Simulation summary

- rhombohedral SrLaSbS (R3m): TM unit cell volume (hexagonal axes) 372.1 Å³, number of atoms in the cell 12, volume per atom 31.01 Å³
- NbS2I2 (P-1): r2SCAN+rVV10 unit-cell volume 288.3 Å³, number of atoms in the cell 10
- cubic U₃NbC₄ (Pm3̄m): optB86b-vdW volume of the conventional unit cell (Z = 1) 111.7 Å³
- M-YTaO₄: MACE-MPA-0+D3(BJ) (machine-learned potential) unit cell volume (Z = 4) 298.1 Å³, volume per atom 12.42 Å³
- orthorhombic TaIr (Cmcm): BEEF-vdW volume of the unit cell 133.6 Å³, number of formula units Z 4, volume per atom 16.70 Å³
- rhombohedral LiPaO₃ (R3c): r²SCAN volume of the unit cell (hexagonal axes) 396.3 Å³, number of atoms in the cell 30, volume per atom 13.21 Å³
- monoclinic LuTaCl₈ (P2): PBE+D3(BJ) cell volume (10 atoms) 272.6 Å³
- tetragonal Mg₄Cu (I4/m): r²SCAN unit cell volume (10 atoms) 194.4 Å³, volume per atom 19.44 Å³
- orthorhombic HgBe₂SeTe₂ (C222): r²SCAN volume of the unit cell (12 atoms) 270.5 Å³, volume per atom 22.54 Å³
- tetragonal PbTe₃ (P4/nmm): r²SCAN unit cell volume 268.1 Å³, number of formula units Z 2, volume per atom 33.52 Å³
- monoclinic Ti₂O₃F₂ (C2/c): PBE0 cell volume V 309.7 Å³, number of atoms in the cell 28
- K3Cl2Br (I4/mmm): PBE+D3(BJ) volume of the unit cell 392.3 Å³, number of formula units Z 2, volume per atom 32.69 Å³
- monoclinic Li₃Co₂GaO₆ (C2/m): r2SCAN+U unit-cell volume 197.8 Å³, number of atoms in the cell 24, volume per atom 8.240 Å³
- Sc3Au2Zn2In2 (Cm): r²SCAN unit cell volume 348.4 Å³, number of formula units Z 2
- monoclinic AgGaP₂S₆ (C2): r2SCAN+D4 unit cell volume (20 atoms) 412.4 Å³
- trigonal TiNbNH (P3m1): r²SCAN volume of the unit cell (4 atoms) 40.80 Å³